{"compound": "Co1 S6 Ta2", "space_group": "C2/m, No. 12", "method": "r2SCAN+rVV10", "layer electron affinity [eV]": 5.78, "layer thickness between outermost nuclei [Å]": 3.56, "layer spacing in the crystal [Å]": 5.91, "shortest contact between layers [Å]": 3.33}
{"compound": "IrPSeS3", "space_group": "C2/m", "method": "r2SCAN+rVV10", "layer electron affinity [eV]": 4.24, "layer thickness between outermost nuclei [Å]": 3.23, "layer spacing in the crystal [Å]": 5.88, "shortest contact between layers [Å]": 3.63}